Computed values

Compound; Symmetry; Functional; Remark; Result
Zr2AuGa; P4/mmm; LDA; -; "volume of the unit cell 72.04 Å³; number of formula units Z 1"
CsRbZn2I6; Cm; LDA; doubtful: it relaxed to a cell whose proportions differ from the given one's by over 8%; "volume of the unit cell 781.6 Å³; number of formula units Z 2; volume per atom 39.08 Å³"
Sn2PbBaS4; C2/m; PBEsol; -; volume of the unit cell (Z = 2) 422.3 Å³
Sn2Si3Ge2C; Pm; N12; -; "volume of the unit cell (Z = 1) 165.5 Å³; volume per atom 20.69 Å³"
BiPt2Sb; P-6m2; r2SCAN; -; volume of the unit cell (4 atoms) 87.96 Å³
CoNiIr4; Cmc21; r2SCAN; -; volume of the unit cell (Z = 4) 316.3 Å³
AuZrBeLi; F-43m; SCAN+rVV10; -; "volume of the unit cell 239.4 Å³; number of atoms in the cell 16; volume per atom 14.96 Å³"
Au2AgTiP5; C2/m; r2SCAN+rVV10; -; "volume of the unit cell 1232 Å³; number of atoms in the cell 72"